{"compound": "Nb2MoB2", "space_group": "P4/mbm, no. 127", "system": "O in an interstitial position", "method": "r²SCAN", "binding energy of one added O atom [eV]": 0.77, "volume that one added O atom takes up [Å³]": 7.0, "change of the cell's net moment with one O atom added [μB]": 0.00}